Computed values

[r²SCAN+U] Rb2PuO3 in C2/m: Rb 4p PDOS per atom integrated over occupied states = 5.9, occupied Rb 4p band center relative to the valence band maximum = -11.06 eV, Pu 6d PDOS per atom integrated over occupied states = 1.5, occupied Pu 6d band center relative to the valence band maximum = -3.13 eV, Pu 5f PDOS per atom integrated over occupied states = 4.8, occupied Pu 5f band center relative to the valence band maximum = -1.51 eV
[r²SCAN+U+rVV10] Rb3AgCu2Cl8 in C2/m: Rb 4p PDOS per atom integrated over occupied states = 6.0, occupied Rb 4p band center relative to the valence band maximum = -9.67 eV, Ag 4d PDOS per atom integrated over occupied states = 9.7, occupied Ag 4d band center relative to the valence band maximum = -2.79 eV, Cu 3d PDOS per atom integrated over occupied states = 9.4, occupied Cu 3d band center relative to the valence band maximum = -3.42 eV
[r²SCAN] Na2PbZnF8 in Cmmm: F 2p PDOS per atom integrated over occupied states = 5.7, occupied F 2p band center relative to the valence band maximum = -2.38 eV
[r²SCAN+rVV10] BaSrCuTe3 in Cmcm: Ba 5p PDOS per atom integrated over occupied states = 6.0, occupied Ba 5p band centre relative to EF = -13.06 eV, Cu 3d PDOS per atom integrated over occupied states = 9.8, occupied Cu 3d band centre relative to EF = -2.26 eV, Te 5s PDOS per atom integrated over occupied states = 1.8, occupied Te 5s band centre relative to EF = -10.28 eV
[r²SCAN] YZrIr in P-62m: Y 4d PDOS per atom integrated over occupied states = 2.0, occupied Y 4d band centre relative to EF = -2.14 eV, Zr 4d PDOS per atom integrated over occupied states = 3.1, occupied Zr 4d band centre relative to EF = -2.13 eV, Ir 5d PDOS per atom integrated over occupied states = 8.0, occupied Ir 5d band centre relative to EF = -2.91 eV
[r²SCAN+U] TlUO3 in Pm-3m: U 5f PDOS per atom integrated over occupied states = 2.5, occupied U 5f band center relative to the valence band maximum = -1.56 eV, O 2p PDOS per atom integrated over occupied states = 4.6, occupied O 2p band center relative to the valence band maximum = -2.74 eV
[r²SCAN] Ca8Pt2Ga in C2/m: Pt 5d PDOS per atom integrated over occupied states = 9.5, occupied Pt 5d band centre relative to EF = -3.12 eV, Ga 4s PDOS per atom integrated over occupied states = 1.7, occupied Ga 4s band centre relative to EF = -5.58 eV, Ga 4p PDOS per atom integrated over occupied states = 3.6, occupied Ga 4p band centre relative to EF = -1.06 eV
[r²SCAN+rVV10] C15HF11N2O2 in Cmc2_1: N 2p PDOS per atom integrated over occupied states = 3.2, occupied N 2p band center relative to the valence band maximum = -5.25 eV, F 2p PDOS per atom integrated over occupied states = 5.2, occupied F 2p band center relative to the valence band maximum = -5.84 eV
[r²SCAN] YRhBC in P4/nmm: Y 4d PDOS per atom integrated over occupied states = 1.8, Rh 4d PDOS per atom integrated over occupied states = 8.2, occupied Rh 4d band centre relative to EF = -2.60 eV, B 2p PDOS per atom integrated over occupied states = 2.4, C 2p PDOS per atom integrated over occupied states = 3.3, occupied C 2p band centre relative to EF = -2.32 eV
[r²SCAN] CaIrZnAl in Cmc2_1: Ir 5d PDOS per atom integrated over occupied states = 8.5, occupied Ir 5d band centre relative to EF = -2.62 eV, Zn 3d PDOS per atom integrated over occupied states = 10, occupied Zn 3d band centre relative to EF = -7.26 eV, Al 3p PDOS per atom integrated over occupied states = 2.6, occupied Al 3p band centre relative to EF = -3.05 eV
[r²SCAN] Rb2Al2O(PO4)2 in P-1: O 2p PDOS per atom integrated over occupied states = 5.1, occupied O 2p band center relative to the valence band maximum = -2.49 eV
[r²SCAN] PbFCl-type ZrOS: Zr 4d PDOS per atom integrated over occupied states = 2.0, occupied Zr 4d band center relative to the valence band maximum = -3.97 eV, O 2p PDOS per atom integrated over occupied states = 4.9, occupied O 2p band center relative to the valence band maximum = -4.49 eV, S 3p PDOS per atom integrated over occupied states = 4.6, occupied S 3p band center relative to the valence band maximum = -2.72 eV
[r²SCAN] HfCoSi2 in Immm: Hf 5d PDOS per atom integrated over occupied states = 3.4, occupied Hf 5d band centre relative to EF = -3.10 eV, Co 3d PDOS per atom integrated over occupied states = 8.0, occupied Co 3d band centre relative to EF = -2.25 eV, Si 3p PDOS per atom integrated over occupied states = 2.8, occupied Si 3p band centre relative to EF = -4.32 eV
[r²SCAN] HfTi2Ni2Pd2As4 in Pm: Hf 5d PDOS per atom integrated over occupied states = 3.1, occupied Hf 5d band centre relative to EF = -3.33 eV, Ti 3d PDOS per atom integrated over occupied states = 2.9, occupied Ti 3d band centre relative to EF = -2.29 eV, Ni 3d PDOS per atom integrated over occupied states = 8.9, occupied Ni 3d band centre relative to EF = -2.13 eV
[r²SCAN] half-Heusler URhSb: U 6d PDOS per atom integrated over occupied states = 2.8, occupied U 6d band centre relative to EF = -2.70 eV, U 5f PDOS per atom integrated over occupied states = 2.8, occupied U 5f band centre relative to EF = -1.08 eV, Rh 4d PDOS per atom integrated over occupied states = 8.3, occupied Rh 4d band centre relative to EF = -2.78 eV
[r²SCAN] Zr2Pd3Au2 in C2/m: Zr 4d PDOS per atom integrated over occupied states = 3.0, occupied Zr 4d band centre relative to EF = -3.11 eV, Pd 4d PDOS per atom integrated over occupied states = 9.3, occupied Pd 4d band centre relative to EF = -3.54 eV, Au 5d PDOS per atom integrated over occupied states = 9.6, occupied Au 5d band centre relative to EF = -5.27 eV